Simulation summary

Compound  Space group  Method  Remark  Result
ZrNi2Al5  I4/mmm, No. 139  DFT (r2SCAN)  -  conventional cell volume 231.4 Å³; number of formula units Z 2
FePd7Cu4  P-3m1, No. 164  DFT (r2SCAN)  -  conventional cell volume 164.4 Å³; number of atoms in the cell 12; volume per atom 13.70 Å³
hexagonal WC  P-6m2  PET-OMat-S (machine-learned potential)  -  volume of the conventional unit cell (Z = 1) 21.15 Å³
AgCu2Al  Imm2  PET-MAD-S 1.6 (machine-learned potential)  -  unit cell volume 326.0 Å³; number of formula units Z 6
GaAlAsSb  P3m1, No. 156  HISS  -  volume of the conventional unit cell 306.2 Å³; number of formula units Z 3
Ga2PaBr6  R-3, No. 148  r2SCAN+rVV10  -  unit cell volume (hexagonal axes) 924.8 Å³; number of atoms in the cell 27; volume per atom 34.25 Å³
magnesium aluminate spinel  -  DFT-PBEsol  -  cell volume (Z = 8) 532.5 Å³
Pd2Au2Ag3  C2/m  EAM (force field)  -  cell volume V 226.1 Å³; number of atoms in the cell 14; volume per atom 16.15 Å³
Cd4Sn2SeS7  Pm, No. 6  hybrid DFT (HSE06)  -  cell volume V 386.0 Å³; number of atoms in the cell 14; volume per atom 27.57 Å³
LaSe2Cl2  C2/m, No. 12  optPBE-vdW  -  unit cell volume (20 atoms) 621.5 Å³
In3GaO6  R3, No. 146  MACE-MPA-0 (machine-learned potential)  -  volume of the unit cell (hexagonal axes) 370.1 Å³; number of formula units Z 3
scheelite-type barium molybdate  I41/a, No. 88  WC  -  volume of the unit cell 395.6 Å³; number of formula units Z 4
Ga3As2Sb  Imm2, No. 44  revPBE+D3(BJ)  -  unit cell volume (12 atoms) 300.3 Å³
Ta3Nb3C4  P3m1, No. 156  DFT (LDA)  -  cell volume V 128.2 Å³; number of formula units Z 1
Ru2CoNiAl2  P2/m  DFT (LDA)  doubtful  conventional cell volume (6 atoms) 71.65 Å³
GeGaBiS  P3m1, No. 156  r2SCAN+D3(BJ)  -  volume of the unit cell 106.2 Å³; number of formula units Z 1; volume per atom 26.55 Å³
As4Te5I2  R-3m  r2SCAN+D4  -  unit cell volume (hexagonal axes) 1017 Å³; number of formula units Z 3
BaPb4TeS4  Imm2, No. 44  DFT (r2SCAN)  -  unit cell volume 591.7 Å³; number of atoms in the cell 20
Sc2ZrPdCu2Al3  Amm2, No. 38  vdW-DF3-opt2  -  unit cell volume 302.6 Å³; number of atoms in the cell 18; volume per atom 16.81 Å³
NbSnS2Se2  P3m1  PBE+D3(BJ)  -  cell volume 130.6 Å³; number of atoms in the cell 6; volume per atom 21.76 Å³
RhPt2Zn  Cmmm, No. 65  OFR2  -  volume of the conventional unit cell 113.6 Å³; number of formula units Z 2
Ga3Al3P4As2  Pmm2  DFT (LDA)  -  volume of the unit cell (12 atoms) 248.1 Å³
RbBiIn2I6  R3, No. 146  DFT-PBEsol  -  unit cell volume (hexagonal axes, Z = 3) 1386 Å³; volume per atom 46.19 Å³
BaMgAgGa  R3m  PET-OMat-S (machine-learned potential)  -  unit cell volume (hexagonal axes) 347.2 Å³; number of atoms in the cell 12; volume per atom 28.94 Å³